Simulation summary

[GGA-PBE] NaCl-type tin arsenide: electronic DOS in a window of about ±0.2 eV centered on the Fermi energy = 0.312 states/eV per atom, average Fermi velocity = 15.03 10⁵ m/s, Drude plasma energy ħω_p averaged over directions = 8.873 eV, ρ × λ (directional average) = 9.289 10⁻¹⁶ Ω m²
[r2SCAN+rVV10] NaSrPo3 (space group Cmcm): lowest plasma energy ħω_p over all polarisations = 0.05 eV, flat-surface absorptance averaged over the solar spectrum = 41 %, localised surface plasmon Q factor (−ε_1/ε_2) for 555 nm light = 1.82, optical reflectance for 555 nm light = 68 %, T_vis (daylight, 10 nm thick film) = 88 %, reflectivity difference ΔR between polarisations at λ = 555 nm = 65 points